crystal & symmetry & functional & electron effective mass mn* (density of states) [mₑ] & effective density of states for electrons at T = 300 K [per cm³] & spacing of the two lowest CBs [eV] & effective mass of holes [mₑ] & hole DOS effective mass [mₑ] & hole effective density of states (Nv) at 300 K [per cm³] \\
\hline
Rb6ZnBr8 & R-3 & r2SCAN+rVV10 & 0.57 & 1.1e+19 & 1.52 & 18 & 22 & 2.5e+21 \\